Computed values

crystal & symmetry & method & result \\
\hline
GeLiNaS3 & No. 144 & r²SCAN+rVV10 & cell volume V (Z = 3) 399.8 Å³ \\
O2Te & No. 5 & r2SCAN & conventional cell volume 191.0 Å³; number of atoms in the cell 12 \\
In2P3N7 & Cmc21 & r2SCAN & cell volume (Z = 4) 616.3 Å³; volume per atom 12.84 Å³ \\
vacancy-ordered double perovskite Br6K2Pt & - & PET-OMat-S (machine-learned potential) & cell volume V 1179 Å³; number of atoms in the cell 36 \\
C3GeSi10 & No. 160 & PBEsol & cell volume V (hexagonal axes) 654.6 Å³; number of atoms in the cell 42 \\
HKS & No. 87 & r²SCAN-L & cell volume 481.2 Å³; number of atoms in the cell 24 \\
ordered Sc0.2Ga0.8N & No. 31 & r2SCAN & volume of the unit cell (80 atoms) 917.6 Å³; volume per atom 11.47 Å³ \\
AsB2P & No. 115 & mBEEF & cell volume V (Z = 1) 50.05 Å³ \\
OSn & No. 225 & LDA & cell volume (Z = 4) 125.3 Å³; volume per atom 15.66 Å³ \\
Cu6Se2S & C2/m & r2SCAN & unit cell volume 310.3 Å³; number of formula units Z 2 \\
Te3Ti & No. 11 & r²SCAN+rVV10 & conventional cell volume 219.0 Å³; number of atoms in the cell 8 \\
HgMg2Te4Zn & No. 156 & PBEsol & volume of the unit cell 258.7 Å³; number of atoms in the cell 8; volume per atom 32.34 Å³ \\
Cd7Li & No. 225 & r2SCAN & cell volume (32 atoms) 671.4 Å³ \\
H3TeCCl3 & No. 14 & r²SCAN+D3(BJ) & conventional cell volume 590.5 Å³; number of formula units Z 4; volume per atom 18.45 Å³ \\
B2 CsF & - & r²SCAN+rVV10 & unit cell volume 46.52 Å³; number of atoms in the cell 2 \\
Fe3GaSb2 & P6/mmm & PBEsol & conventional cell volume 96.57 Å³; number of atoms in the cell 6 \\